formula, functional, remark, result
B0.9Ga0.1O1.5/4H-SiC interface, r²SCAN with hybrid band edges, a learned potential made the glass, hole injection barrier 4.047 eV
Y0.9B0.1O1.5/GaN interface, r²SCAN with hybrid band edges, a learned potential made the glass, hole injection barrier 1.298 eV
Al0.9B0.1O1.5/GaN interface, r²SCAN with hybrid band edges, a learned potential made the glass, hole injection barrier 1.57 eV
crystalline Mo3Hf on amorphous Al2O3, r²SCAN with HSE06 band edges, a learned potential made the glass; doubtful, ΦBp 4.166 eV
Cd3Pb/Al2O3 interface, r²SCAN with HSE06 band edges, a learned potential made the glass; doubtful, ΦBp 4.431 eV
"largely disordered Ca3Tc/HfO2 interface, interfacial oxygen 2 nm⁻²", r²SCAN with HSE06 band edges, a learned potential made the glass; doubtful, ΦBp 4.627 eV
largely disordered PtY/HfO2 interface, r²SCAN with HSE06 band edges, a learned potential made the glass; doubtful, ΦBp 4.427 eV
largely disordered Ni3Zr on amorphous ZrO2 with 2 O/nm² between them, r²SCAN with HSE06 band edges, a learned potential made the glass; doubtful, ΦBp 4.019 eV
"crystalline MoRe/Al2O3 interface, interfacial oxygen 4.5 nm⁻²", r²SCAN with HSE06 band edges, a learned potential made the glass; doubtful, ΦBp 3.823 eV
"crystalline NbTi/ZrO2 interface, interfacial oxygen 2 nm⁻²", r²SCAN with HSE06 band edges, a learned potential made the glass; doubtful, ΦBp 4.234 eV
Ru3Pt/HfO2 interface, r²SCAN with HSE06 band edges, a learned potential made the glass; doubtful, ΦBp 3.297 eV
Hf0.7Nb0.3O2.15/4H-SiC interface, r²SCAN with hybrid band edges, a learned potential made the glass, hole injection barrier 2.192 eV
Ga0.7Si0.3O1.65/GaN interface, r²SCAN with hybrid band edges, a learned potential made the glass, hole injection barrier 1.378 eV
HfOs/SiO2 interface, r²SCAN with HSE06 band edges, a learned potential made the glass; doubtful, ΦBp 5.38 eV
"crystalline V3W/ZrO2 interface, interfacial oxygen 2 nm⁻²", r²SCAN with HSE06 band edges, a learned potential made the glass; doubtful, ΦBp 4.033 eV
amorphous Ba0.5Zn0.5O0.73N0.18 on GaN, r²SCAN with hybrid band edges, a learned potential made the glass, hole injection barrier -0.307 eV
crystalline Ta3Re/Al2O3 interface, r²SCAN with HSE06 band edges, a learned potential made the glass; doubtful, ΦBp 4.613 eV
monolayer BiOI on TiS2, r²SCAN+rVV10 with HSE06 band edges, "this method failed a lab check: a barrier's change between two contacts, against spectra", ΦBp 1.03 eV
"largely disordered CuNb/Al2O3 interface, interfacial oxygen 7 nm⁻²", r²SCAN with HSE06 band edges, a learned potential made the glass; doubtful, ΦBp 3.665 eV
amorphous ZnZrO3 on 4H-SiC, r²SCAN with hybrid band edges, a learned potential made the glass, hole injection barrier 1.808 eV
Pt3Ca/ZrO2 interface, r²SCAN with HSE06 band edges, a learned potential made the glass; doubtful, ΦBp 3.778 eV
1L Bi2Se3 on a Hf(10-10) electrode, r²SCAN+rVV10 with HSE06 band edges, "the sheet didn't stay whole; this method failed a lab check: a barrier's change between two contacts, against spectra", ΦBp 1.342 eV
largely disordered CrHf on amorphous HfO2, r²SCAN with HSE06 band edges, a learned potential made the glass; doubtful, ΦBp 4.349 eV
In3Ti/SiO2 interface, r²SCAN with HSE06 band edges, a learned potential made the glass; doubtful, ΦBp 5.10 eV
"crystalline HfTa/HfO2 interface, interfacial oxygen 2 nm⁻²", r²SCAN with HSE06 band edges, a learned potential made the glass; doubtful, ΦBp 4.302 eV
1L BiOBr on a W(110) electrode, r²SCAN+rVV10 with HSE06 band edges, "this method failed a lab check: a barrier's change between two contacts, against spectra", ΦBp 3.66 eV
film of L12 NbRh3(100) on rhombohedral TlBiS2(10-14), r²SCAN+rVV10 with HSE06 band edges, this method failed a lab check: a barrier's change between two metals on one substrate, ΦBp 0.892 eV
La3Ti/HfO2 interface, r²SCAN with HSE06 band edges, a learned potential made the glass; doubtful, ΦBp 4.57 eV
1L BiOI on a HfTe2 electrode, r²SCAN+rVV10 with HSE06 band edges, "this method failed a lab check: a barrier's change between two contacts, against spectra", ΦBp 2.01 eV
PTaO5/GaN interface, r²SCAN with hybrid band edges, a learned potential made the glass, hole injection barrier 1.10 eV
Os3Pt on amorphous SiO2, r²SCAN with HSE06 band edges, a learned potential made the glass; doubtful, ΦBp 4.489 eV
Ti/HfSiO4 interface, r²SCAN with HSE06 band edges, a learned potential made the glass; doubtful, ΦBp 4.86 eV